According to r²SCAN+rVV10, PrAuBi₂ intermetallic in P4/nmm has a real permittivity ε′ at 633 nm of -5.4 and an absorptive part ε2 of the complex permittivity for 633 nm light of 28.
According to r²SCAN, Sr₂Pd₃ZnAs₄ (strontium palladium zinc arsenide) in P-4m2 has a real permittivity ε′ at 633 nm of -2.9 and an absorptive part ε2 of the complex permittivity for 633 nm light of 7.5.